We ran r²SCAN+rVV10 on a neutral Cd vacancy in Cd2SeS [P3m1] and found that its change in total cell magnetization due to one vacancy is 0.00 μ_B.
We ran r2SCAN on a neutral Se vacancy in needle-like SrHfSe3 [Pnma] and found that its change in total cell magnetization due to one vacancy is 0.00 μ_B.
When the neutral V_Cu defect in CuGaSi2As4 [I-42m] is calculated with r2SCAN, the change in total cell magnetization due to one vacancy is 0.00 μ_B.
We ran r²SCAN+rVV10 on the neutral V_In defect in In8Te12S3 [C2/c] and found that its change in total cell magnetization due to one vacancy is 0.95 μ_B.
We ran r2SCAN on a neutral O vacancy in BaSi2O5 [Pnma] and found that its change in total cell magnetization due to one vacancy is 0.00 μ_B.
When the neutral V_Cd defect in Cd4Zn12S15 [I-43m] is calculated with r²SCAN+rVV10, the change in total cell magnetization due to one vacancy is 0.00 μ_B.
We ran r²SCAN+D4 on the neutral V_Te defect in GeSiTe3 [P-31m] and found that its change in total cell magnetization due to one vacancy is 0.00 μ_B.
When the neutral V_Se defect in NaCuHf2Se5 [Cmcm] is calculated with r²SCAN+rVV10, the change in total cell magnetization due to one vacancy is 0.00 μ_B.
When the neutral v_Si defect in V3Si2O8 [P21/c] is calculated with r2SCAN, the change in total cell magnetization due to one vacancy is -4 μ_B.
We ran r2SCAN on a neutral S vacancy in MgSc2S4 [Fd-3m] and found that its change in total cell magnetization due to one vacancy is 0.00 μ_B.
We ran r2SCAN on the neutral V_O defect in Sr3La5Al8O24 [Pm-3m] and found that its change in total cell magnetization due to one vacancy is -3.24 μ_B.
We ran r2SCAN on a neutral N vacancy in LaZn3N3 [P63/mmc] and found that its change in total cell magnetization due to one vacancy is 0.00 μ_B.